Simulation summary

Within r²SCAN+U, CrSO4·3H2O (space group Cc) is found to have an isochoric heat capacity CV at T = 50 K of 39 J/(mol K), an isochoric heat capacity CV at T = 100 K of 86 J/(mol K), an isochoric heat capacity CV at T = 200 K of 147 J/(mol K), an isochoric heat capacity CV at T = 298 K of 192 J/(mol K), an isochoric heat capacity CV at T = 600 K of 267 J/(mol K) and an isochoric heat capacity CV at T = 1000 K of 308 J/(mol K). Within r²SCAN+rVV10, GaSiAsS (space group P3m1) is found to have an isochoric heat capacity CV at T = 50 K of 21.6 J/(mol K), an isochoric heat capacity CV at T = 100 K of 47.2 J/(mol K), an isochoric heat capacity CV at T = 200 K of 76.4 J/(mol K), an isochoric heat capacity CV at T = 298 K of 87.6 J/(mol K), an isochoric heat capacity CV at T = 600 K of 96.4 J/(mol K) and an isochoric heat capacity CV at T = 1000 K of 98.4 J/(mol K). Nb3Ga2 (space group P4/mbm) was studied in r2SCAN, where its isochoric heat capacity CV at T = 50 K equals 23.0 J/(mol K), its isochoric heat capacity CV at T = 100 K equals 68.5 J/(mol K), its isochoric heat capacity CV at T = 200 K equals 105.0 J/(mol K), its isochoric heat capacity CV at T = 298 K equals 115.0 J/(mol K), its isochoric heat capacity CV at T = 600 K equals 122.5 J/(mol K) and its isochoric heat capacity CV at T = 1000 K equals 124.0 J/(mol K). Ca2Ga2Se2S3 (space group P-3m1) was studied in r²SCAN+rVV10, where its isochoric heat capacity CV at T = 50 K equals 54.0 J/(mol K), its isochoric heat capacity CV at T = 100 K equals 126.9 J/(mol K), its isochoric heat capacity CV at T = 200 K equals 188.1 J/(mol K), its isochoric heat capacity CV at T = 298 K equals 206.1 J/(mol K), its isochoric heat capacity CV at T = 600 K equals 219.6 J/(mol K) and its isochoric heat capacity CV at T = 1000 K equals 222.3 J/(mol K). YAsP4 (space group P21/m) was studied in r2SCAN, where its isochoric heat capacity CV at T = 50 K equals 27.0 J/(mol K), its isochoric heat capacity CV at T = 100 K equals 67.2 J/(mol K), its isochoric heat capacity CV at T = 200 K equals 111.6 J/(mol K), its isochoric heat capacity CV at T = 298 K equals 129.0 J/(mol K), its isochoric heat capacity CV at T = 600 K equals 144.0 J/(mol K) and its isochoric heat capacity CV at T = 1000 K equals 147.6 J/(mol K). Ba3Cu2Zn2As4 (space group P-3m1) was studied in r²SCAN+rVV10, where its isochoric heat capacity CV at T = 50 K equals 116 J/(mol K), its isochoric heat capacity CV at T = 100 K equals 209 J/(mol K), its isochoric heat capacity CV at T = 200 K equals 255 J/(mol K), its isochoric heat capacity CV at T = 298 K equals 265 J/(mol K), its isochoric heat capacity CV at T = 600 K equals 272 J/(mol K) and its isochoric heat capacity CV at T = 1000 K equals 274 J/(mol K). Within r2SCAN, BaLaAgO3 (space group P2_1/m) is found to have an isochoric heat capacity CV at T = 50 K of 46.2 J/(mol K), an isochoric heat capacity CV at T = 100 K of 81.0 J/(mol K), an isochoric heat capacity CV at T = 200 K of 117.6 J/(mol K), an isochoric heat capacity CV at T = 298 K of 132.6 J/(mol K), an isochoric heat capacity CV at T = 600 K of 144.6 J/(mol K) and an isochoric heat capacity CV at T = 1000 K of 147.6 J/(mol K). ScAsO3 (space group R3m) was studied in r2SCAN, where its isochoric heat capacity CV at T = 50 K equals 15.5 J/(mol K), its isochoric heat capacity CV at T = 100 K equals 39.5 J/(mol K), its isochoric heat capacity CV at T = 200 K equals 75.5 J/(mol K), its isochoric heat capacity CV at T = 298 K equals 95.0 J/(mol K), its isochoric heat capacity CV at T = 600 K equals 115.5 J/(mol K) and its isochoric heat capacity CV at T = 1000 K equals 121.0 J/(mol K). Within r2SCAN, L21 Ru2MnGa is found to have an isochoric heat capacity CV at T = 50 K of 16.4 J/(mol K), an isochoric heat capacity CV at T = 100 K of 53.6 J/(mol K), an isochoric heat capacity CV at T = 200 K of 83.6 J/(mol K), an isochoric heat capacity CV at T = 298 K of 92.0 J/(mol K), an isochoric heat capacity CV at T = 600 K of 97.6 J/(mol K) and an isochoric heat capacity CV at T = 1000 K of 99.2 J/(mol K). In the lab, InS (Pnnm) shows a heat capacity of 48.1 J/(mol K) (298 K). Within r²SCAN+rVV10, indium monosulfide (InS) (space group R-3m) is found to have an isochoric heat capacity CV at T = 50 K of 16.2 J/(mol K), an isochoric heat capacity CV at T = 100 K of 29.4 J/(mol K), an isochoric heat capacity CV at T = 200 K of 42.0 J/(mol K), an isochoric heat capacity CV at T = 298 K of 46.0 J/(mol K), an isochoric heat capacity CV at T = 600 K of 48.8 J/(mol K) and an isochoric heat capacity CV at T = 1000 K of 49.6 J/(mol K). Within r²SCAN+rVV10, Sb2OSe2 (space group C2/m) is found to have an isochoric heat capacity CV at T = 50 K of 47.0 J/(mol K), an isochoric heat capacity CV at T = 100 K of 81.0 J/(mol K), an isochoric heat capacity CV at T = 200 K of 105.5 J/(mol K), an isochoric heat capacity CV at T = 298 K of 114.0 J/(mol K), an isochoric heat capacity CV at T = 600 K of 121.5 J/(mol K) and an isochoric heat capacity CV at T = 1000 K of 123.5 J/(mol K). Ca4BiAsO (space group I4mm) was studied in r2SCAN, where its isochoric heat capacity CV at T = 50 K equals 53.9 J/(mol K), its isochoric heat capacity CV at T = 100 K equals 107.8 J/(mol K), its isochoric heat capacity CV at T = 200 K equals 149.1 J/(mol K), its isochoric heat capacity CV at T = 298 K equals 161.7 J/(mol K), its isochoric heat capacity CV at T = 600 K equals 171.5 J/(mol K) and its isochoric heat capacity CV at T = 1000 K equals 173.6 J/(mol K). Zr6Ir7Al16 (space group Fm-3m) was studied in r2SCAN, where its isochoric heat capacity CV at T = 50 K equals 145 J/(mol K), its isochoric heat capacity CV at T = 100 K equals 357 J/(mol K), its isochoric heat capacity CV at T = 200 K equals 571 J/(mol K), its isochoric heat capacity CV at T = 298 K equals 647 J/(mol K), its isochoric heat capacity CV at T = 600 K equals 702 J/(mol K) and its isochoric heat capacity CV at T = 1000 K equals 716 J/(mol K). quadruple perovskite YCu3Fe4O12 (space group Im-3) was studied in r²SCAN+U, where its isochoric heat capacity CV at T = 50 K equals 42 J/(mol K), its isochoric heat capacity CV at T = 100 K equals 138 J/(mol K), its isochoric heat capacity CV at T = 200 K equals 296 J/(mol K), its isochoric heat capacity CV at T = 298 K equals 380 J/(mol K), its isochoric heat capacity CV at T = 600 K equals 464 J/(mol K) and its isochoric heat capacity CV at T = 1000 K equals 486 J/(mol K). Within r2SCAN, YPdGa (space group Pnma) is found to have an isochoric heat capacity CV at T = 50 K of 29.7 J/(mol K), an isochoric heat capacity CV at T = 100 K of 55.8 J/(mol K), an isochoric heat capacity CV at T = 200 K of 69.3 J/(mol K), an isochoric heat capacity CV at T = 298 K of 72.3 J/(mol K), an isochoric heat capacity CV at T = 600 K of 74.1 J/(mol K) and an isochoric heat capacity CV at T = 1000 K of 74.7 J/(mol K). Cu2BeSnTe4 (space group I-4) was studied in r²SCAN+rVV10, where its isochoric heat capacity CV at T = 50 K equals 78.4 J/(mol K), its isochoric heat capacity CV at T = 100 K equals 136.0 J/(mol K), its isochoric heat capacity CV at T = 200 K equals 174.4 J/(mol K), its isochoric heat capacity CV at T = 298 K equals 186.4 J/(mol K), its isochoric heat capacity CV at T = 600 K equals 196.0 J/(mol K) and its isochoric heat capacity CV at T = 1000 K equals 198.4 J/(mol K). Within r2SCAN, lanthanum tantalate (LaTaO4) (space group C2/c) is found to have an isochoric heat capacity CV at T = 50 K of 21.6 J/(mol K), an isochoric heat capacity CV at T = 100 K of 54.0 J/(mol K), an isochoric heat capacity CV at T = 200 K of 94.8 J/(mol K), an isochoric heat capacity CV at T = 298 K of 116.4 J/(mol K), an isochoric heat capacity CV at T = 600 K of 139.2 J/(mol K) and an isochoric heat capacity CV at T = 1000 K of 145.8 J/(mol K). orthorhombic copper niobate (CuNb2O6) was studied in r2SCAN, where its isochoric heat capacity CV at T = 50 K equals 20.7 J/(mol K), its isochoric heat capacity CV at T = 100 K equals 66.6 J/(mol K), its isochoric heat capacity CV at T = 200 K equals 134.1 J/(mol K), its isochoric heat capacity CV at T = 298 K equals 169.2 J/(mol K), its isochoric heat capacity CV at T = 600 K equals 207.0 J/(mol K) and its isochoric heat capacity CV at T = 1000 K equals 217.8 J/(mol K). Within r2SCAN, pentacopper silicide (Cu5Si) (space group Cmmm) is found to have an isochoric heat capacity CV at T = 50 K of 34.2 J/(mol K), an isochoric heat capacity CV at T = 100 K of 89.4 J/(mol K), an isochoric heat capacity CV at T = 200 K of 129.0 J/(mol K), an isochoric heat capacity CV at T = 298 K of 139.8 J/(mol K), an isochoric heat capacity CV at T = 600 K of 147.0 J/(mol K) and an isochoric heat capacity CV at T = 1000 K of 148.8 J/(mol K). Within r2SCAN, CuGaAlO4 (space group P4_122) is found to have an isochoric heat capacity CV at T = 50 K of 10.5 J/(mol K), an isochoric heat capacity CV at T = 100 K of 41.3 J/(mol K), an isochoric heat capacity CV at T = 200 K of 95.2 J/(mol K), an isochoric heat capacity CV at T = 298 K of 126.0 J/(mol K), an isochoric heat capacity CV at T = 600 K of 159.6 J/(mol K) and an isochoric heat capacity CV at T = 1000 K of 168.7 J/(mol K). Within r²SCAN+U, ordered In0.5Al0.5CrO3 (space group R3) is found to have an isochoric heat capacity CV at T = 50 K of 6.0 J/(mol K), an isochoric heat capacity CV at T = 100 K of 24.5 J/(mol K), an isochoric heat capacity CV at T = 200 K of 64.5 J/(mol K), an isochoric heat capacity CV at T = 298 K of 89.0 J/(mol K), an isochoric heat capacity CV at T = 600 K of 113.5 J/(mol K) and an isochoric heat capacity CV at T = 1000 K of 120.5 J/(mol K). ordered Mg0.25Zn0.75O (space group Cm) was studied in r2SCAN, where its isochoric heat capacity CV at T = 50 K equals 6.6 J/(mol K), its isochoric heat capacity CV at T = 100 K equals 16.2 J/(mol K), its isochoric heat capacity CV at T = 200 K equals 30.8 J/(mol K), its isochoric heat capacity CV at T = 298 K equals 39.0 J/(mol K), its isochoric heat capacity CV at T = 600 K equals 46.6 J/(mol K) and its isochoric heat capacity CV at T = 1000 K equals 48.6 J/(mol K). Within r2SCAN, Bi4O3(BO3)2 (space group P2_1/c) is found to have an isochoric heat capacity CV at T = 50 K of 76 J/(mol K), an isochoric heat capacity CV at T = 100 K of 150 J/(mol K), an isochoric heat capacity CV at T = 200 K of 231 J/(mol K), an isochoric heat capacity CV at T = 298 K of 276 J/(mol K), an isochoric heat capacity CV at T = 600 K of 336 J/(mol K) and an isochoric heat capacity CV at T = 1000 K of 358 J/(mol K). Within r²SCAN+U, La2MnTiO6 (space group P21/c) is found to have an isochoric heat capacity CV at T = 50 K of 36 J/(mol K), an isochoric heat capacity CV at T = 100 K of 92 J/(mol K), an isochoric heat capacity CV at T = 200 K of 169 J/(mol K), an isochoric heat capacity CV at T = 298 K of 204 J/(mol K), an isochoric heat capacity CV at T = 600 K of 236 J/(mol K) and an isochoric heat capacity CV at T = 1000 K of 244 J/(mol K). Pb8Zn(BO3)6 (space group R-3) was studied in r2SCAN, where its isochoric heat capacity CV at T = 50 K equals 191 J/(mol K), its isochoric heat capacity CV at T = 100 K equals 340 J/(mol K), its isochoric heat capacity CV at T = 200 K equals 492 J/(mol K), its isochoric heat capacity CV at T = 298 K equals 584 J/(mol K), its isochoric heat capacity CV at T = 600 K equals 723 J/(mol K) and its isochoric heat capacity CV at T = 1000 K equals 782 J/(mol K). ZnTiF6·6H2O (space group R-3) was studied in r²SCAN+rVV10, where its isochoric heat capacity CV at T = 50 K equals 78 J/(mol K), its isochoric heat capacity CV at T = 100 K equals 172 J/(mol K), its isochoric heat capacity CV at T = 200 K equals 304 J/(mol K), its isochoric heat capacity CV at T = 298 K equals 382 J/(mol K), its isochoric heat capacity CV at T = 600 K equals 478 J/(mol K) and its isochoric heat capacity CV at T = 1000 K equals 533 J/(mol K). Cs7Au5O2 (space group Immm) was studied in r2SCAN, where its isochoric heat capacity CV at T = 50 K equals 255 J/(mol K), its isochoric heat capacity CV at T = 100 K equals 301 J/(mol K), its isochoric heat capacity CV at T = 200 K equals 328 J/(mol K), its isochoric heat capacity CV at T = 298 K equals 337 J/(mol K), its isochoric heat capacity CV at T = 600 K equals 346 J/(mol K) and its isochoric heat capacity CV at T = 1000 K equals 349 J/(mol K). Cu4O3 (space group I41/amd) was studied in r2SCAN, where its isochoric heat capacity CV at T = 50 K equals 36.4 J/(mol K), its isochoric heat capacity CV at T = 100 K equals 72.8 J/(mol K), its isochoric heat capacity CV at T = 200 K equals 115.5 J/(mol K), its isochoric heat capacity CV at T = 298 K equals 139.3 J/(mol K), its isochoric heat capacity CV at T = 600 K equals 163.8 J/(mol K) and its isochoric heat capacity CV at T = 1000 K equals 170.8 J/(mol K). Within r²SCAN+U, FeB2O4 (space group P-1) is found to have an isochoric heat capacity CV at T = 50 K of 7.0 J/(mol K), an isochoric heat capacity CV at T = 100 K of 26.6 J/(mol K), an isochoric heat capacity CV at T = 200 K of 65.1 J/(mol K), an isochoric heat capacity CV at T = 298 K of 95.9 J/(mol K), an isochoric heat capacity CV at T = 600 K of 143.5 J/(mol K) and an isochoric heat capacity CV at T = 1000 K of 161.7 J/(mol K). tri-alpha-PbO2-type zinc tantalate (ZnTa2O6) was studied in r2SCAN, where its isochoric heat capacity CV at T = 50 K equals 28.8 J/(mol K), its isochoric heat capacity CV at T = 100 K equals 72.0 J/(mol K), its isochoric heat capacity CV at T = 200 K equals 135.9 J/(mol K), its isochoric heat capacity CV at T = 298 K equals 170.1 J/(mol K), its isochoric heat capacity CV at T = 600 K equals 207.0 J/(mol K) and its isochoric heat capacity CV at T = 1000 K equals 217.8 J/(mol K). Within r²SCAN+rVV10, RbPb2Br5 (space group I4/mcm) is found to have an isochoric heat capacity CV at T = 50 K of 131.2 J/(mol K), an isochoric heat capacity CV at T = 100 K of 176.8 J/(mol K), an isochoric heat capacity CV at T = 200 K of 193.6 J/(mol K), an isochoric heat capacity CV at T = 298 K of 196.8 J/(mol K), an isochoric heat capacity CV at T = 600 K of 199.2 J/(mol K) and an isochoric heat capacity CV at T = 1000 K of 199.2 J/(mol K). SrMgSn(PO4)2 (space group P-1) was studied in r2SCAN, where its isochoric heat capacity CV at T = 50 K equals 51 J/(mol K), its isochoric heat capacity CV at T = 100 K equals 109 J/(mol K), its isochoric heat capacity CV at T = 200 K equals 179 J/(mol K), its isochoric heat capacity CV at T = 298 K equals 224 J/(mol K), its isochoric heat capacity CV at T = 600 K equals 285 J/(mol K) and its isochoric heat capacity CV at T = 1000 K equals 308 J/(mol K).